| Crystal | Symmetry | Case | Method | Static ω_min in the supercell (SCPH, ML potential, T = 300 K) [cm^-1] | Static frequency of the softest cell-doubling mode at room temperature (SCPH, machine-learned potential) [cm^-1] | Static frequency of the lowest Γ-point optical phonon, if polar, at room temperature from SCPH with a machine-learned potential [cm^-1] | Lattice anharmonicity σ from SCPH calculations at room temperature with a machine-learned force field | Vibrational free energy at room temperature from SCPH with a machine-learned potential [meV per atom] | SCPH stabilisation temperature with a machine-learned force field [K] |
|---|---|---|---|---|---|---|---|---|---|
| rhombohedral thallium actinium fluoride (TlAcF₆) | R3̄ | temperature: 300 | PET-MAD, anharmonic (SCPH) (on a structure that the potential relaxed and DFT didn't) | 20 | 30 | 87 | 0.31 | -2.7 | 0.0 |